When La2CoGeO6 (P4/mmm) is calculated with PW91+U (remark: another spin order may be lower), the net moment per formula unit is 3.00 μB.